Computed values

Formula	Space group	Method	Remark	Result
MoTiC	Cm, no. 8	r²SCAN	-	unit cell volume (18 atoms) 225.6 Å³
Ni<sub>2</sub>Sc<sub>6</sub>Si	Immm, no. 71	PBEsol	-	unit cell volume 673.2 Å³; number of atoms in the cell 36
Lu<sub>4</sub>As<sub>3</sub>P	Pm-3m, no. 221	PET-MAD-S 1.6 (machine-learned potential)	-	unit cell volume 178.2 Å³; number of formula units Z 1
FeBiLa<sub>2</sub>O<sub>6</sub>	R-3, no. 148	MACE-MPA-0 (machine-learned potential)	-	unit cell volume (hexagonal axes, 30 atoms) 445.6 Å³; volume per atom 14.85 Å³
Ta<sub>2</sub>ScRbO<sub>6</sub>	I-42m, no. 121	PBEsol	-	unit cell volume (20 atoms) 244.7 Å³; volume per atom 12.24 Å³
Zn<sub>7</sub>GeRuMo<sub>15</sub>O<sub>56</sub>	P1, no. 1	r²SCAN	-	unit cell volume 1419 Å³; number of atoms in the cell 80
GaAlN2	Cm	HISS	-	unit cell volume 171.0 Å³; number of formula units Z 4
Li<sub>5</sub>AsO	C2/m, no. 12	r2SCAN+rVV10	-	unit cell volume (Z = 4) 340.8 Å³
ZrFe<sub>2</sub>I<sub>8</sub>	C2/m, no. 12	r2SCAN+U+rVV10	-	unit cell volume 859.1 Å³; number of atoms in the cell 22
Be2Ge3O8	Pmn21	r²SCAN	-	unit cell volume 447.2 Å³; number of atoms in the cell 52
FePt	Pm-3m, no. 221	WC	not the ground state	unit cell volume 27.69 Å³; number of atoms in the cell 2
BiRh<sub>3</sub>	Pm-3m, no. 221	r²SCAN	-	unit cell volume 64.04 Å³; number of atoms in the cell 4
Sn<sub>3</sub>Ge<sub>8</sub>Si<sub>3</sub>	Cm, no. 8	PBE	-	unit cell volume (28 atoms) 713.0 Å³
HfGeO<sub>4</sub>	C2/m, no. 12	PBEsol	-	unit cell volume (Z = 4) 306.9 Å³
Ga<sub>3</sub>Zr<sub>2</sub>Sc<sub>3</sub>	P6<sub>3</sub>/mcm, no. 193	r²SCAN	-	unit cell volume 335.2 Å³; number of atoms in the cell 16; volume per atom 20.95 Å³
MgLiSb	P4/nmm, no. 129	optB88-vdW	-	unit cell volume (6 atoms) 132.6 Å³